Simulation summary

| crystal | space group | functional | result |
|---|---|---|---|
| trigonal NaLi2BiS3 | P3m1 | r²SCAN+rVV10 | density 3.94 g/cm3; cohesive energy 3.39 eV per atom |
| monoclinic Ba2Sb2P5Br | P21/m | r²SCAN+rVV10 | formation enthalpy -0.78 eV per atom |